Calculated properties

Task: estimate the r²SCAN result for Ba2 In3 La1 in Cmmm.
Answer: L* value 84, color coordinate a* -3, b* value 6 and chroma (C*ab) 7

Q: What does r²SCAN give for Mo1 Ni1 V1 in P4/nmm?
A: The L* value is 84, the color coordinate a* is -1, the b* value is 2 and the chroma (C*ab) is 3.

Task: estimate the r²SCAN result for Al1 Ba1 Ca1 in I4mm.
Answer: L* value 79, color coordinate a* 4, b* value 7 and chroma (C*ab) 8

Task: estimate the r²SCAN result for CaZn2Si2 in P4/nmm.
Answer: L* value 75, color coordinate a* 1, b* value -8 and chroma (C*ab) 8

Task: estimate the r²SCAN result for Rh3PdPt4 in I4/mmm.
Answer: L* value 90, color coordinate a* 0.00, b* value 2 and chroma (C*ab) 2

Q: What does r²SCAN give for Nb2Cr3B4 in P21/c?
A: The L* value is 76, the color coordinate a* is 1, the b* value is 2 and the chroma (C*ab) is 2.

Task: estimate the r²SCAN result for NiIr in R-3m.
Answer: L* value 88, color coordinate a* 1, b* value 1 and chroma (C*ab) 1

Q: What does r²SCAN give for Mo3Ru in Pm-3n?
A: The L* value is 86, the color coordinate a* is 0.00, the b* value is 2 and the chroma (C*ab) is 2.